Computed values

1. cubic Nb6WSi in Pm-3, lattice fixed to that of V6WSi: PBEsol VRH Poisson's ratio 0.355, polycrystalline longitudinal sound velocity 7.464 km s⁻¹, transverse sound velocity v_t of the polycrystalline aggregate 3.535 km s⁻¹, elastic-constant Debye temperature T_D 500.9 K